First-principles data

DFT-PBEsol gives antifluorite Rb2S (Fm-3m) a cell volume V of 450.5 Å³, a number of formula units Z of 4 and a volume per atom of 37.54 Å³.
hybrid DFT (HSE06) gives Zr2CoSi2 (Immm, no. 71) a volume of the unit cell of 156.4 Å³ and a number of atoms in the cell of 10.
MACE-MPA-0 (machine-learned potential) predicts that BaSr2CaO4 (Cmmm, no. 65) has a cell volume V of 283.1 Å³, a number of formula units Z of 2 and a volume per atom of 17.69 Å³.
DFT (r2SCAN) predicts that BaPt2Al3 (C2/m, no. 12) has a cell volume (36 atoms) of 765.0 Å³ and a volume per atom of 21.25 Å³.
r²SCAN+D3(BJ) predicts that Ti3RhAl3Sn2 (P-62m, no. 189) has a volume of the unit cell of 156.1 Å³, a number of atoms in the cell of 9 and a volume per atom of 17.34 Å³.
r²SCAN+rVV10 predicts that Rb2MoSe4 (Pnma, no. 62) has a conventional cell volume of 914.2 Å³, a number of atoms in the cell of 28 and a volume per atom of 32.65 Å³.
DFT-PBEsol predicts that Ta2N (P-31m) has a cell volume V (9 atoms) of 118.1 Å³ and a volume per atom of 13.12 Å³.
DFT (r2SCAN) predicts that LuB12 (Fm-3m, no. 225) has a conventional cell volume of 412.4 Å³ and a number of formula units Z of 4.
DFT-PBE predicts that Na2HgO2 (I4/mmm, no. 139) has a cell volume V (10 atoms) of 162.0 Å³.
r²SCAN+rVV10 predicts that MoOI4 (P1, no. 1) has a volume of the conventional unit cell (6 atoms) of 183.6 Å³ and a volume per atom of 30.60 Å³.
r²SCAN+U predicts that CdNi3XeO8 (R-3m, no. 166) has a cell volume V (hexagonal axes, 39 atoms) of 556.9 Å³.
r²SCAN+rVV10 predicts that NaGdTe2 (R-3m, no. 166) has a cell volume (hexagonal axes, Z = 3) of 379.4 Å³ and a volume per atom of 31.62 Å³.
TM gives Sr3Ga (P4/mmm, no. 123) a unit cell volume (Z = 1) of 160.5 Å³ and a volume per atom of 40.12 Å³.
AM05 gives SrZn (Cmcm, no. 63) a cell volume V of 244.9 Å³ and a number of formula units Z of 4.
DFT-PBEsol predicts that CoZnO2 (P-6m2, no. 187) has a unit-cell volume of 44.41 Å³ and a number of atoms in the cell of 4.
hybrid DFT (HSE06) predicts that Li2SiS3 (Cmc21, no. 36) has a volume of the conventional unit cell of 468.7 Å³, a number of formula units Z of 4 and a volume per atom of 19.53 Å³.